| Formula | Symmetry | Theory | Remark | Result |
|---|---|---|---|---|
| LaVN2 | P4/mmm | HISS | - | conventional cell volume 54.97 Å³; number of atoms in the cell 4 |
| CaZrSi2O7 | C2 | rigid-ion Morse (force field) | - | volume of the conventional unit cell (Z = 2) 277.1 Å³; volume per atom 12.60 Å³ |
| HfNb2Ru3 | P4/mmm | PET-OMat-S (machine-learned potential) | - | unit cell volume 98.20 Å³; number of formula units Z 1 |
| Al2PBr | P4/mmm | GGA-PBEsol | - | volume of the unit cell (Z = 1) 70.94 Å³ |
| antifluorite K2S | - | r²SCAN | - | volume of the conventional unit cell (Z = 4) 406.2 Å³ |
| Sr2Pd2Mn2Si3Ge | C2 | HISS | doubtful | cell volume V 388.0 Å³; number of atoms in the cell 20; volume per atom 19.40 Å³ |
| Sr2PdH5 | I4mm | r²SCAN | - | cell volume (16 atoms) 207.0 Å³ |
| InGaAsBi | R3m | LDA | - | volume of the conventional unit cell (hexagonal axes, Z = 3) 353.2 Å³ |
| Sb3S2 | I4/mmm | rVV10 | - | unit-cell volume 259.9 Å³; number of atoms in the cell 10; volume per atom 25.99 Å³ |
| In4AsSb3 | P-4m2 | PET-OMAD-S (machine-learned potential) | - | volume of the unit cell 263.5 Å³; number of atoms in the cell 8; volume per atom 32.93 Å³ |
| Sb2S2Te | I4/mmm | PBE+D3 | - | cell volume V 260.2 Å³; number of formula units Z 2 |
| Pb5Bi2Te2Se6 | P-3m1 | r²SCAN+rVV10 | - | unit cell volume (Z = 1) 454.3 Å³ |